DFT results

Sn4As3 in R-3m | revPBE+D3 | formation energy: -0.09 eV per atom
Ca2Ni3Pt in R-3m | r²SCAN | formation energy: -0.41 eV per atom
Ag2Cu3F8 in C2/m | r²SCAN | formation energy: -1.57 eV per atom
Au2SnTe3 in Cmc21 | PET-MAD-S 1.6 (machine-learned potential) | formation energy: -0.08 eV per atom
LaSc3Co in Pm-3m | r²SCAN | formation energy: -0.07 eV per atom
Nb12VSn3 in Pmmm | r²SCAN | formation energy: -0.18 eV per atom
Ti2SiAsTe2 in P-4m2 | r²SCAN+D3(BJ) | formation energy: -0.73 eV per atom
Hf2Ti2Nb7Co in P4/mmm | r²SCAN | formation energy: -0.02 eV per atom
C10H20O3S2 in P-1 | r²SCAN+rVV10 | formation energy: -0.24 eV per atom
NH4PbCl3 in R3 | r²SCAN | formation energy: -0.89 eV per atom
gamma-Ge3N4 in Fd-3m | PBEsol | formation energy: -0.11 eV per atom; vs experimental value: Ge3N4 (phase not stated): formation enthalpy -15.7 kcal/mol (298 K)
AgCdAlTe3 in Cm | r²SCAN+rVV10 | formation energy: -0.42 eV per atom